DFT results

Crystal & Space group & Theory & States at the Fermi level per eV per atom of its element (Y 4d) & States at the Fermi level per eV per atom of its element (Sc 3d) & States at the Fermi level per eV per atom of its element (Al 3p) \\
\hline
orthorhombic YSc$_{3}$Al$_{4}$ & Pmma, #51 & DFT (r2SCAN) & 0.81 & 0.82 & 0.16 \\